rhombohedral V$_{3}$N$_{2}$ (vanadium nitride) [R$\bar{3}$c, No. 167] by PBEsol+DMFT => electronic heat capacity coefficient γ 10.555 mJ/(mol K²)
cubic Sc-Zr-Ru-Pt compound ScZrRuPt [F$\bar{4}$3m, No. 216] by PBEsol+DMFT => electronic heat capacity coefficient γ 7.212 mJ/(mol K²)
tetragonal Rh-Ni compound Rh$_{5}$Ni$_{4}$(101) slab [I4/mmm, No. 139], 6.6 Å film by PBEsol+DMFT => electronic heat capacity coefficient γ 84.492 mJ/(mol K²)
monoclinic Pd-Co-Pt-Ni compound PdCo$_{2}$Pt$_{5}$Ni$_{2}$ [P2/m, No. 10], +2% uniaxial strain along [100], other dimensions held by PBEsol+DMFT => electronic heat capacity coefficient γ 134.8 mJ/(mol K²)
monoclinic W-Mo-Co compound W$_{2}$Mo$_{2}$Co(010) slab [Cm, No. 8], 6.3 Å film by PBEsol+DMFT => electronic heat capacity coefficient γ 18.735 mJ/(mol K²)
RbTiBr3 [P63/mmc], -2.4% biaxial strain in the (11-20) plane by PBEsol+DMFT => electronic heat capacity coefficient γ 46.260 mJ/(mol K²)
tetragonal Ru-Co-Ni-Al compound RuCoNiAl(100) slab [I$\bar{4}$m2, No. 119], 7.2 Å film by PBEsol+DMFT => electronic heat capacity coefficient γ 37.308 mJ/(mol K²)
Mo4Co3Ni3 [P3m1] by PBEsol+DMFT => electronic heat capacity coefficient γ 90.87 mJ/(mol K²)
HfVP [P-62m] by PBEsol+DMFT => electronic heat capacity coefficient γ 12.864 mJ/(mol K²)
trigonal Ru-Co-Ag compound RuCo$_{6}$Ag$_{3}$ [P3m1, No. 156] by PBEsol+DMFT => electronic heat capacity coefficient γ 124.5 mJ/(mol K²)
orthorhombic LaFeSi$_{2}$ (lanthanum iron silicide) [Cmcm, No. 63] by PBEsol+DMFT => electronic heat capacity coefficient γ 6.908 mJ/(mol K²)
MoCo [P4/mmm], -2% biaxial strain in the (001) plane by PBEsol+DMFT => electronic heat capacity coefficient γ 3.504 mJ/(mol K²)